Simulation summary

[DFT (r2SCAN)] BaB2C2 [I4/mcm], absolute temperature 300 K: v_median of heat carriers along the axis of largest κ = 5.5 km s⁻¹, median τ of heat-carrying phonons along the κ_max direction = 4.2 ps
[DFT (r2SCAN)] Rb2Al2Si3O10 [Fdd2], absolute temperature 300 K: v_median of heat carriers along the axis of largest κ = 1.8 km s⁻¹, median τ of heat-carrying phonons along the κ_max direction = 0.90 ps
[DFT (r2SCAN)] Ti(PO4)F [C2/c], absolute temperature 300 K: v_median of heat carriers along the axis of largest κ = 3.6 km s⁻¹, median τ of heat-carrying phonons along the κ_max direction = 5.6 ps
[DFT (r2SCAN)] YAl3N4 [Cm], absolute temperature 300 K: κ-weighted median phonon group velocity for transport along the least conductive direction = 2.6 km s⁻¹, κ-weighted median phonon lifetime for transport along the least conductive direction = 16 ps
[r2SCAN+U+rVV10] V(SO4)2 [C2/m], at 300 K: v_median of heat carriers along the axis of largest κ = 3.6 km s⁻¹
[r2SCAN+rVV10] Sr3Al2P4 [Pnnm], absolute temperature 300 K: κ-weighted median phonon group velocity for transport along the least conductive direction = 2.4 km s⁻¹, κ-weighted median phonon lifetime for transport along the least conductive direction = 15 ps
[r2SCAN+rVV10] AsP3 [Cm], absolute temperature 300 K: v_median of heat carriers along the axis of largest κ = 2.6 km s⁻¹, median τ of heat-carrying phonons along the κ_max direction = 20 ps
[DFT (r2SCAN)] post-perovskite CaSnO3, absolute temperature 300 K: κ-weighted median phonon group velocity for transport along the least conductive direction = 2.5 km s⁻¹, κ-weighted median phonon lifetime for transport along the least conductive direction = 11 ps
[DFT (r2SCAN)] RbAlSiO4 [Pna21], at 300 K: median phonon group velocity (heat-carrying modes) = 2.4 km s⁻¹
[DFT (r2SCAN)] BaCaMg2Si2 [P-3m1], absolute temperature 300 K: κ-weighted median phonon group velocity for transport along the least conductive direction = 2.3 km s⁻¹, κ-weighted median phonon lifetime for transport along the least conductive direction = 14 ps
[r2SCAN+rVV10] BaIn2Te2S2 [Cccm], absolute temperature 300 K: v_median of heat carriers along the axis of largest κ = 1.4 km s⁻¹, median τ of heat-carrying phonons along the κ_max direction = 12 ps
[DFT (r2SCAN)] CaTaSbO6 [P-31c], at 600 K: κ-weighted median phonon group velocity for transport along the least conductive direction = 1.5 km s⁻¹, κ-weighted median phonon lifetime for transport along the least conductive direction = 6.3 ps
[DFT (r2SCAN)] FrLaF4 [Pnma], absolute temperature 300 K: v_median of heat carriers along the axis of largest κ = 1.3 km s⁻¹, median τ of heat-carrying phonons along the κ_max direction = 5.4 ps
[DFT (r2SCAN)] TbAsSe [Pnma], absolute temperature 600 K: κ-weighted median phonon group velocity for transport along the least conductive direction = 1.6 km s⁻¹, κ-weighted median phonon lifetime for transport along the least conductive direction = 5.5 ps
[r2SCAN+U] Sr2YFeO5 [Cmc2_1], absolute temperature 600 K: κ-weighted median phonon group velocity for transport along the least conductive direction = 1.9 km s⁻¹, κ-weighted median phonon lifetime for transport along the least conductive direction = 3.4 ps
[r2SCAN+rVV10] NbS2Br2 [C2/m], absolute temperature 300 K: κ-weighted median phonon group velocity for transport along the least conductive direction = 1.3 km s⁻¹, κ-weighted median phonon lifetime for transport along the least conductive direction = 35 ps